At the PET-OMAD-S (machine-learned potential) level, Cd1 Hg1 S4 Zn2 (space group #40) shows a ΔE_f of -0.60 eV/atom.
At the r2SCAN+rVV10 level, Hg1 Ru2 Y3 (space group #123) shows a ΔE_f of -0.45 eV/atom.
According to DFT-r2SCAN, lead hydroxychloride (space group #62) has a ΔE_f of -1.29 eV/atom. In experiments on it, the formation enthalpy is -110.1 kcal/mol (laurionite).
At the DFT-r2SCAN level, Cu3TaTe4 (space group P-43m) shows a ΔE_f of -0.33 eV/atom.
According to DFT-r2SCAN, H3 Li2 Ni2 (space group #65) has a ΔE_f of -0.20 eV/atom.
At the SevenNet-0 (machine-learned potential) level, BaAs2O6 (space group C2/c) shows a ΔE_f of -1.77 eV/atom.
According to DFT-r2SCAN, O8 Se2 Sr1 U1 (space group #2) has a ΔE_f of -2.17 eV/atom.
According to DFT-r2SCAN, a chemically disordered alloy of Nb3Te0.25Sb0.75 (space group #223) has a ΔE_f of -0.34 eV/atom.
According to DFT-r2SCAN, Bi1 In1 Mg2 (space group #59) has a ΔE_f of -0.06 eV/atom.
At the DFT (LDA) level, Cd3 S6 Te2 Zn5 (space group #156) (remark: doubtful: it includes the strain energy of another functional's geometry) shows a ΔE_f of -0.65 eV/atom.
At the DFT-r2SCAN level, Dy1 P2 Ru2 (space group #139) shows a ΔE_f of -1.15 eV/atom.
According to r2SCAN+U, K2Na2NbW3O12 (space group Pmm2) has a ΔE_f of -2.37 eV/atom.
According to DFT-HSE06, S1 Sb3 Sc4 (space group #65) has a ΔE_f of -1.31 eV/atom.
According to r2SCAN+rVV10, Ba9 La2 S12 (space group #12) has a ΔE_f of -2.42 eV/atom.
At the DFT-HSE06 level, Ac1 In1 O1 S2 (space group #129) shows a ΔE_f of -1.96 eV/atom.
According to SG4, Ga2 Ir3 Sr1 (space group #191) has a ΔE_f of -0.43 eV/atom.